Calculations on Sc4SiAsTe2 in P2/m with DFT (r2SCAN) yield a states at the Fermi level per eV per atom of its element (Sc 3d) of 0.56, a states at the Fermi level per eV per atom of its element (Si 3p) of 0.066, a states at the Fermi level per eV per atom of its element (As 4s) of 0.002, a states at the Fermi level per eV per atom of its element (As 4p) of 0.040, a states at the Fermi level per eV per atom of its element (Te 5s) of 0.001 and a states at the Fermi level per eV per atom of its element (Te 5p) of 0.059. Calculations on CeRh₂Sn₂ intermetallic in P4/nmm with DFT (r2SCAN) yield a states at the Fermi level per eV per atom of its element (Ce 5d) of 0.71, a states at the Fermi level per eV per atom of its element (Ce 4f) of 0.48, a states at the Fermi level per eV per atom of its element (Rh 4d) of 0.48, a states at the Fermi level per eV per atom of its element (Sn 5s) of 0.043 and a states at the Fermi level per eV per atom of its element (Sn 5p) of 0.40.